Computed values

* Hg₂Sn₂BiAs₃ in C2: PET-OMAD-S (machine-learned potential) compression modulus 33 GPa
* Au₂Zn₂Sn in I4/mmm: DFT-r2SCAN unscreened Drude plasma frequency ħω_p 6.95 eV, smallest principal value of unscreened ħω_p 5.12 eV, lowest plasmon energy ħω_pl 10.39 eV, plasmonic quality factor −ε1/ε2 at 633 nm 0.97, solar absorptivity of the opaque material 23 %, T_vis of a 10 nm film 19 %
* cubic K₂TeCl₆: r²SCAN with spin–orbit coupling r2SCAN band gap with spin-orbit coupling 2.51 eV
* VSbO₅ in C2/c, electron carriers: HSE06 with spin–orbit coupling Seebeck coefficient (1e+18 cm⁻³ doping, 300 K) -520 uV/K, Seebeck coefficient (1e+19 cm⁻³ doping, 300 K) -323 uV/K, Seebeck coefficient (1e+20 cm⁻³ doping, 300 K) -143 uV/K, Seebeck coefficient (1e+21 cm⁻³ doping, 300 K) -37 uV/K
* Ba₅Ru₂O₁₀ in P6₃/mmc, Ru 3d5/2 photoelectron line: DFT-HSE06 binding energy relative to the valence band maximum 280.67 eV
* NaCuPuTe₃ in Cmcm: r²SCAN+rVV10 density of states effective mass for electrons 16 m_0, conduction band effective density of states Nc at 300 K 1.6e+21 cm⁻³, gap to the next-higher conduction band in the same spin channel 0.00 eV, effective mass of holes 3.6 m_0, valence band DOS mass 4.1 m_0, 300 K effective density of valence-band states NV 2.1e+20 cm⁻³
* Sr₂Mn₂CuAs₂O₂ in I4̄m2: DFT-r2SCAN spontaneous magnetization 0.010 T, spin polarization ratio at the Fermi level -44 %
* PuBr2 in P-3m1: r²SCAN+rVV10 maximum ρλ over the transport axes 671 ×10⁻¹⁶ Ω m², current spin polarisation P 100 %